r2SCAN run on BaCu2Sr2 in P4/mbm, #127 finished: bulk resistivity times mean free path along the axis where the product is largest = 49.4 ×10⁻¹⁶ Ω m²
r²SCAN+rVV10 run on ScTe2 in Cmcm, #63 finished: scandium electric field gradient (Vzz) = -0.63 ×10²¹ V/m², EFG asymmetry (Sc) = 0.71, Sc quadrupolar coupling magnitude = 3.36 MHz, highest-frequency Sc NQR line = 0.681 MHz
r²SCAN with HSE06 band edges run on Mg2Pt3O8 in C2/m, interstitial Pt (remark: further charges may be stable) finished: FWHM at 300 K of the luminescence from electron capture by a centre of charge +2 = 0.34 eV
r²SCAN shifted to the HSE06 gap run on ZrTe3O8 in Ia-3 finished: direct absorption edge (α = 10 μm⁻¹) = 5.31 eV, direct absorption coefficient at 589 nm = 0.00 per μm, ideal solar cell efficiency η (thickness L = 0.5 μm, direct absorption) = 0.0 %
WC run on Ga2InZn in P4/mmm, #123 finished: V/N = 19.5 Å³ per atom
r²SCAN+rVV10 run on rhombohedral MoS2(0001) covered by cubic SrTiO3(100) finished: work of separation (WoS) = 0.513 J/m2, shortest interfacial contact distance = 2.85 Å, interface dipole barrier = 0.246 eV
r²SCAN with HSE06 band edges run on α-BaCu2Se2, fluorine replacing selenium, 4c site (0.34, 0.25, 0.46), most favorable growth conditions for this defect finished: formation energy (EF = Eg/2) = 2.42 eV
r2SCAN run on Sr2Pd3Ge4Si in P-4m2 finished: reflectance at a wavelength of 450 nm = 44 %, reflectance at a wavelength of 550 nm = 54 %, reflectance at a wavelength of 633 nm = 59 %, reflectance at a wavelength of 650 nm = 60 %
PET-OMat-S (machine-learned potential) run on Rb2SeSnTe in P21/m, #11 (remark: without LO-TO splitting) finished: maximum zone-center phonon frequency (no LO-TO splitting) = 204 cm^-1
r2SCAN run on NaO2Pr in I41/amd, #141 finished: V/N = 15.8 Å³ per atom
r²SCAN+rVV10 run on PaTe6Tl3V2 in C2/m, #12 finished: closest V–Te contact distance = 2.86 Å, closest Pa–Te contact distance = 3.00 Å, closest Tl–Te contact distance = 3.36 Å
r2SCAN run on La3Pt7Au2 in R-3m finished: average imaginary part of the interband relative permittivity (800–2500 nm) = 46